Ce2CuMnS5 in Cmc21, no. 36 was studied in DFT-r2SCAN, where its main component Vzz of the EFG tensor at Cu equals 3.09 ×10²¹ V/m², its copper electric field gradient (EFG) asymmetry parameter equals 0.18, its abs(CQ) for Cu equals 16.4 MHz, its highest-frequency Cu NQR line equals 8.26 MHz, its main component Vzz of the EFG tensor at Mn equals -2.70 ×10²¹ V/m² and its manganese electric field gradient (EFG) asymmetry parameter equals 0.27.